monoclinic Hf2GeO2 [C2/m, monoclinic] | r²SCAN | unit cell volume (160 atoms) 2298 Å³ | volume per atom 14.36 Å³
rhombohedral HgCd4Po5 [R3m, rhombohedral] | r2SCAN+rVV10 | unit cell volume (hexagonal axes, 30 atoms) 1133 Å³
CsCl-type CsBr [Pm-3m] | r²SCAN | unit cell volume (2 atoms) 80.92 Å³
monoclinic LiGaTeS [Cc, monoclinic] | r²SCAN | unit cell volume (16 atoms) 394.6 Å³
monoclinic CsBaBi2Nb3O12 [Cm, monoclinic] | r²SCAN | unit cell volume 606.1 Å³ | number of formula units Z 2 | volume per atom 15.95 Å³
monoclinic Ca2Mg3Pt2 [C2/m, monoclinic] | r²SCAN | unit cell volume 311.5 Å³ | number of atoms in the cell 14 | volume per atom 22.25 Å³
orthorhombic Ti3CoNi2 [Immm, orthorhombic] | r²SCAN | unit cell volume 161.5 Å³ | number of formula units Z 2 | volume per atom 13.46 Å³
rhombohedral HfTi6Sn4 [R-3m, rhombohedral] | PBEsol | unit cell volume (hexagonal axes, Z = 3) 614.3 Å³